First-principles data

RuCu₅Zn₆ (Immm, orthorhombic); r²SCAN; unscreened plasma frequency 5.20 eV; rms band velocity at the Fermi level 6.47 ×10⁵ m/s; ρ_0 × λ 12.5 ×10⁻¹⁶ Ω m²; ħω_p,min 3.92 eV; maximum plasma frequency 6.31 eV; ρλ along the most favorable axis 8.91 ×10⁻¹⁶ Ω m²
CaSb₂O₄ (P4₂/mbc, tetragonal); r²SCAN; convex hull distance ΔE_hull 52 meV per atom; cohesive energy of the solid 4.62 eV/atom; ρ 4.40 g/cm³; energy of formation including the spin-orbit interaction -1.960 eV/atom
Na₃HfV₂Se₆ (C2/m, monoclinic); r²SCAN; effective mass of electrons 41.00 mₑ
CsNaOsO4 (I-4); r²SCAN; ab-plane effective electron mass 6.1 mₑ; effective electron mass in the c direction 9.6 mₑ
PaBr11 (P-1); r2SCAN+rVV10; single-crystal elastic constant C44 3.6 GPa; single-crystal elastic constant C55 8.8 GPa; single-crystal elastic constant C66 7.0 GPa; single-crystal elastic constant C14 -1.3 GPa; single-crystal elastic constant C15 -1.8 GPa; single-crystal elastic constant C16 -3.6 GPa
HgB4O7 (Pmn21); r²SCAN (remark: without LO-TO splitting); maximum zone-center phonon frequency (no LO-TO splitting) 1309 cm⁻¹
Pd2Se (C2/c); r²SCAN; Pd 4d electron count per atom (filled states) 9.2; occupied Pd 4d band center relative to the Fermi level -2.80 eV; Se 4p electron count per atom (filled states) 4.2; occupied Se 4p band center relative to the Fermi level -4.70 eV
Nb₃Se₂ (I4/mmm, tetragonal); vdW-DF-cx; net magnetic moment μ 0.00 μ_B/atom